DFT results

Calculations on CaNi4Ir2 (space group I4/mmm) with r2SCAN yield an E_hull of 102 meV/atom, a cohesion energy of 5.12 eV/atom, a DOS(EF) of 0.69 per eV per atom, a γ_bare of 11.48 mJ/(mol K²), a mass density of 11.39 g/cc and an energy of formation including the spin-orbit interaction of -0.139 eV/atom.

Calculations on Ca2Pt3Ge4 (space group Cmce) with r2SCAN yield an E_hull of 97 meV/atom, a cohesion energy of 4.80 eV/atom, a DOS(EF) of 0.39 per eV per atom, a γ_bare of 8.37 mJ/(mol K²), a mass density of 9.71 g/cc and an energy of formation including the spin-orbit interaction of -0.709 eV/atom.

Calculations on D022 TaNi3 with PBEsol+DMFT yield a Sommerfeld coefficient of 3.972 mJ/(mol K²).

Calculations on FeCoPt2 (space group Cmmm) with r2SCAN yield an E_hull of 34 meV/atom, a cohesion energy of 5.45 eV/atom, a DOS(EF) of 0.62 per eV per atom, a γ_bare of 5.88 mJ/(mol K²), a mass density of 15.35 g/cc and an energy of formation including the spin-orbit interaction of -0.245 eV/atom.

Calculations on Hf2Zr3Cu3 (space group Immm) with r2SCAN yield an E_hull of 88 meV/atom, a cohesion energy of 5.24 eV/atom, a DOS(EF) of 0.76 per eV per atom, a γ_bare of 14.40 mJ/(mol K²), a mass density of 9.16 g/cc and an energy of formation including the spin-orbit interaction of -0.062 eV/atom.

With r2SCAN, we obtain for alpha-AgGaO2 (space group R-3m) a directionally averaged linear coefficient of thermal expansion (CTE) at 300 K of 7.528 ppm/K, an average Grüneisen parameter at 300 K of 1.296, a molar heat capacity at constant pressure and 300 K of 79.72 J/(mol K) and an absolute entropy at 298.15 K of 87.40 J/(mol K).

Calculations on Hf4SeS (space group P-6m2) with r2SCAN yield an E_hull of 5 meV/atom, a cohesion energy of 6.20 eV/atom, a DOS(EF) of 0.39 per eV per atom, a γ_bare of 5.46 mJ/(mol K²), a mass density of 11.35 g/cc and an energy of formation including the spin-orbit interaction of -1.045 eV/atom.

Calculations on Zn2GaO2N (space group Cmc2_1) with r2SCAN yield a CV at 50 K of 19.2 J/(mol K), a CV at 100 K of 49.8 J/(mol K), a CV at 200 K of 91.8 J/(mol K), a CV at 298 K of 115.2 J/(mol K), a CV at 600 K of 139.2 J/(mol K) and a CV at 1000 K of 145.8 J/(mol K).

Calculations on CoNiP2 (space group Pmc2_1) with r2SCAN yield an E_hull of 90 meV/atom, a cohesion energy of 4.47 eV/atom, a DOS(EF) of 0.47 per eV per atom, a γ_bare of 4.40 mJ/(mol K²) and a mass density of 6.31 g/cc.

With r2SCAN, we obtain for Cu2CdSiTe2S2 (space group C2) a S_vib(50 K) of 44.0 J/(mol K), a S_vib(100 K) of 111.2 J/(mol K), a S_vib(200 K) of 214.4 J/(mol K), a S_vib(298 K) of 285.6 J/(mol K), a S_vib(600 K) of 418.4 J/(mol K) and a S_vib(1000 K) of 519.2 J/(mol K).

Calculations on NiAuSe2 (space group R-3m) with r2SCAN yield an E_hull of 24 meV/atom, a cohesion energy of 3.52 eV/atom, a DOS(EF) of 0.29 per eV per atom, a γ_bare of 2.72 mJ/(mol K²), a mass density of 8.39 g/cc and an energy of formation including the spin-orbit interaction of -0.224 eV/atom.

Calculations on AcAlI (space group P-3m1) with r2SCAN+rVV10 yield an E_hull of 0.0 meV/atom, a cohesion energy of 4.12 eV/atom, a DOS(EF) of 0.31 per eV per atom, a γ_bare of 2.16 mJ/(mol K²), a mass density of 5.85 g/cc and an energy of formation including the spin-orbit interaction of -1.097 eV/atom.

Calculations on PtIn (space group C2/m) with r2SCAN yield a S_vib(50 K) of 14.4 J/(mol K), a S_vib(100 K) of 37.4 J/(mol K), a S_vib(200 K) of 68.0 J/(mol K), a S_vib(298 K) of 87.0 J/(mol K), a S_vib(600 K) of 121.4 J/(mol K) and a S_vib(1000 K) of 146.8 J/(mol K).

With r2SCAN, harmonic, at constant volume, we obtain for LaIr2Ge2 (space group P4/nmm) a harmonic heat capacity CV at 298 K (r2SCAN) of 119.0 J/(mol K).

With r2SCAN, we obtain for LaMgZnAl (space group F-43m) an E_hull of 97 meV/atom, a cohesion energy of 2.96 eV/atom, a DOS(EF) of 0.30 per eV per atom, a γ_bare of 2.80 mJ/(mol K²) and a mass density of 4.68 g/cc.

Calculations on MgHf3N4 (space group Pm-3m) with r2SCAN yield an E_hull of 0.0 meV/atom, a cohesion energy of 6.82 eV/atom, a DOS(EF) of 0.14 per eV per atom, a γ_bare of 2.64 mJ/(mol K²), a mass density of 11.33 g/cc and an energy of formation including the spin-orbit interaction of -1.822 eV/atom.